Calculated properties

Crystal, Symmetry, Case, Functional, Remark, Result
Sn2P2S6, Pc, holes, r2SCAN+SOC, -, Seebeck coefficient at 300 K (doping 1e+18 per cm³) 641 μV/K; Seebeck coefficient at 300 K (doping 1e+19 per cm³) 443 μV/K; Seebeck coefficient at 300 K (doping 1e+20 per cm³) 249 μV/K; Seebeck coefficient at 300 K (doping 1e+21 per cm³) 87 μV/K
gold indium sulfide (AuInS2), P63/mmc, n-type carriers, r2SCAN+SOC, -, Seebeck coefficient at 300 K (doping 1e+18 per cm³) -311 μV/K; Seebeck coefficient at 300 K (doping 1e+19 per cm³) -138 μV/K; Seebeck coefficient at 300 K (doping 1e+20 per cm³) -79 μV/K
BaMo3O10 (barium trimolybdate), P21/c, n-type carriers, r2SCAN+SOC, -, Seebeck coefficient at 300 K (doping 1e+18 per cm³) -633 μV/K; Seebeck coefficient at 300 K (doping 1e+19 per cm³) -435 μV/K; Seebeck coefficient at 300 K (doping 1e+20 per cm³) -244 μV/K; Seebeck coefficient at 300 K (doping 1e+21 per cm³) -75 μV/K
BaU2O7 (barium diuranate), I41/amd, n-type carriers, r2SCAN+SOC, "The electrons are so heavy that they may hop rather than move in bands, which the calculation assumes", Seebeck coefficient at 300 K (doping 1e+18 per cm³) -758 μV/K; Seebeck coefficient at 300 K (doping 1e+19 per cm³) -560 μV/K; Seebeck coefficient at 300 K (doping 1e+20 per cm³) -364 μV/K; Seebeck coefficient at 300 K (doping 1e+21 per cm³) -181 μV/K
CaMg3O4, Pmmm, electrons, HSE06+SOC, -, Seebeck coefficient at 300 K (doping 1e+18 per cm³) -359 μV/K; Seebeck coefficient at 300 K (doping 1e+19 per cm³) -174 μV/K; Seebeck coefficient at 300 K (doping 1e+20 per cm³) -50 μV/K
cadmium silicon phosphide chalcopyrite, -, holes in the valence band, HSE06+SOC, -, Seebeck coefficient at 300 K (doping 1e+18 per cm³) 413 μV/K; Seebeck coefficient at 300 K (doping 1e+19 per cm³) 238 μV/K; Seebeck coefficient at 300 K (doping 1e+20 per cm³) 150 μV/K; Seebeck coefficient at 300 K (doping 1e+21 per cm³) 88 μV/K
BaGa2GeSe6 (BGGSe), P1, n-type carriers, HSE06+SOC, -, Seebeck coefficient at 300 K (doping 1e+18 per cm³) -596 μV/K; Seebeck coefficient at 300 K (doping 1e+19 per cm³) -398 μV/K; Seebeck coefficient at 300 K (doping 1e+20 per cm³) -207 μV/K; Seebeck coefficient at 300 K (doping 1e+21 per cm³) -61 μV/K
HfPtSi, Pnma, holes, r2SCAN+SOC, "The undoped crystal's own electrons and holes change the coefficient by 10 μV/K or more up to 10²⁰ per cm³ at 300 K, up to 10²¹ at 600 K and up to 10²¹ at 900 K, and the second set's often at heavier doping and lower temperature too. Those values, of which some even have their sign reversed, hang on the overlap, and on giving electrons and holes the same relaxation time. HSE06 gives these bands no gap", Seebeck coefficient at 300 K (doping 1e+18 per cm³) -5 μV/K; Seebeck coefficient at 300 K (doping 1e+19 per cm³) -3 μV/K; Seebeck coefficient at 300 K (doping 1e+20 per cm³) 20 μV/K; Seebeck coefficient at 300 K (doping 1e+21 per cm³) 55 μV/K
Tl3VS4, I-43m, holes, r2SCAN+SOC, -, Seebeck coefficient at 300 K (doping 1e+18 per cm³) 722 μV/K; Seebeck coefficient at 300 K (doping 1e+19 per cm³) 524 μV/K; Seebeck coefficient at 300 K (doping 1e+20 per cm³) 328 μV/K; Seebeck coefficient at 300 K (doping 1e+21 per cm³) 147 μV/K
beta-beryllium hydroxide, -, holes in the valence band, r2SCAN+SOC, -, Seebeck coefficient at 300 K (doping 1e+18 per cm³) 688 μV/K; Seebeck coefficient at 300 K (doping 1e+19 per cm³) 491 μV/K; Seebeck coefficient at 300 K (doping 1e+20 per cm³) 305 μV/K; Seebeck coefficient at 300 K (doping 1e+21 per cm³) 164 μV/K
ordered WSe0.5S1.5, Pm, n-type carriers, HSE06+SOC, -, Seebeck coefficient at 300 K (doping 1e+18 per cm³) -495 μV/K; Seebeck coefficient at 300 K (doping 1e+19 per cm³) -302 μV/K; Seebeck coefficient at 300 K (doping 1e+20 per cm³) -136 μV/K; Seebeck coefficient at 300 K (doping 1e+21 per cm³) -63 μV/K
sodium calcium aluminum fluoride (NaCaAlF6), P321, holes in the valence band, r2SCAN+SOC, "The holes are so heavy that they may hop rather than move in bands, which the calculation assumes", Seebeck coefficient at 300 K (doping 1e+18 per cm³) 830 μV/K; Seebeck coefficient at 300 K (doping 1e+19 per cm³) 632 μV/K; Seebeck coefficient at 300 K (doping 1e+20 per cm³) 434 μV/K; Seebeck coefficient at 300 K (doping 1e+21 per cm³) 233 μV/K
YBi(AsO4)2, I-4m2, holes in the valence band, HSE06+SOC, -, Seebeck coefficient at 300 K (doping 1e+18 per cm³) 569 μV/K; Seebeck coefficient at 300 K (doping 1e+19 per cm³) 372 μV/K; Seebeck coefficient at 300 K (doping 1e+20 per cm³) 188 μV/K; Seebeck coefficient at 300 K (doping 1e+21 per cm³) 44 μV/K
InS, P63/mmc, holes, HSE06+SOC, -, Seebeck coefficient at 300 K (doping 1e+18 per cm³) 469 μV/K; Seebeck coefficient at 300 K (doping 1e+19 per cm³) 274 μV/K; Seebeck coefficient at 300 K (doping 1e+20 per cm³) 106 μV/K
Sr6CaZr(BO3)6, R-3, holes in the valence band, HSE06+SOC, "The holes are so heavy that they may hop rather than move in bands, which the calculation assumes", Seebeck coefficient at 300 K (doping 1e+18 per cm³) 766 μV/K; Seebeck coefficient at 300 K (doping 1e+19 per cm³) 568 μV/K; Seebeck coefficient at 300 K (doping 1e+20 per cm³) 368 μV/K; Seebeck coefficient at 300 K (doping 1e+21 per cm³) 164 μV/K
GaAsO4 (gallium arsenate), C2221, n-type carriers, r2SCAN+SOC, -, Seebeck coefficient at 300 K (doping 1e+18 per cm³) -394 μV/K; Seebeck coefficient at 300 K (doping 1e+19 per cm³) -205 μV/K; Seebeck coefficient at 300 K (doping 1e+20 per cm³) -64 μV/K
indium tin oxide (In2Sn2O7), Fd-3m, holes in the valence band, r2SCAN+SOC, "The undoped crystal's own electrons and holes change the coefficient by 10 μV/K or more up to 10¹⁸ per cm³ at 900 K, and the second set's often at heavier doping and lower temperature too. Those values hang on the gap, and on giving electrons and holes the same relaxation time. r2SCAN usually makes a gap too narrow. HSE06 gives these bands a gap of 1.96 eV", Seebeck coefficient at 300 K (doping 1e+18 per cm³) 663 μV/K; Seebeck coefficient at 300 K (doping 1e+19 per cm³) 465 μV/K; Seebeck coefficient at 300 K (doping 1e+20 per cm³) 272 μV/K; Seebeck coefficient at 300 K (doping 1e+21 per cm³) 105 μV/K
TiSb2, I4/mcm, holes, HSE06+SOC, -, Seebeck coefficient at 300 K (doping 1e+18 per cm³) -18 μV/K; Seebeck coefficient at 300 K (doping 1e+19 per cm³) -18 μV/K; Seebeck coefficient at 300 K (doping 1e+20 per cm³) -18 μV/K; Seebeck coefficient at 300 K (doping 1e+21 per cm³) 14 μV/K
YBiTeO6, P-31c, n-type carriers, HSE06+SOC, -, Seebeck coefficient at 300 K (doping 1e+18 per cm³) -448 μV/K; Seebeck coefficient at 300 K (doping 1e+19 per cm³) -259 μV/K; Seebeck coefficient at 300 K (doping 1e+20 per cm³) -138 μV/K; Seebeck coefficient at 300 K (doping 1e+21 per cm³) -70 μV/K
matlockite lead chlorofluoride, -, holes in the valence band, r2SCAN+SOC, -, Seebeck coefficient at 300 K (doping 1e+18 per cm³) 700 μV/K; Seebeck coefficient at 300 K (doping 1e+19 per cm³) 502 μV/K; Seebeck coefficient at 300 K (doping 1e+20 per cm³) 305 μV/K; Seebeck coefficient at 300 K (doping 1e+21 per cm³) 117 μV/K
lanthanum bismuth oxide (La3BiO3), C2/m, holes in the valence band, HSE06+SOC, -, Seebeck coefficient at 300 K (doping 1e+18 per cm³) 474 μV/K; Seebeck coefficient at 300 K (doping 1e+19 per cm³) 282 μV/K; Seebeck coefficient at 300 K (doping 1e+20 per cm³) 128 μV/K; Seebeck coefficient at 300 K (doping 1e+21 per cm³) 35 μV/K
vimsite (calcium metaborate dihydrate), -, holes in the valence band, HSE06+SOC, -, Seebeck coefficient at 300 K (doping 1e+18 per cm³) 705 μV/K; Seebeck coefficient at 300 K (doping 1e+19 per cm³) 507 μV/K; Seebeck coefficient at 300 K (doping 1e+20 per cm³) 314 μV/K; Seebeck coefficient at 300 K (doping 1e+21 per cm³) 145 μV/K
Sn2SeS3, Cm, electrons, HSE06+SOC, -, Seebeck coefficient at 300 K (doping 1e+18 per cm³) -537 μV/K; Seebeck coefficient at 300 K (doping 1e+19 per cm³) -341 μV/K; Seebeck coefficient at 300 K (doping 1e+20 per cm³) -162 μV/K; Seebeck coefficient at 300 K (doping 1e+21 per cm³) -44 μV/K
ordered Hf0.5Zr0.5O2, P-4m2, holes in the valence band, HSE06+SOC, -, Seebeck coefficient at 300 K (doping 1e+18 per cm³) 766 μV/K; Seebeck coefficient at 300 K (doping 1e+19 per cm³) 568 μV/K; Seebeck coefficient at 300 K (doping 1e+20 per cm³) 373 μV/K; Seebeck coefficient at 300 K (doping 1e+21 per cm³) 191 μV/K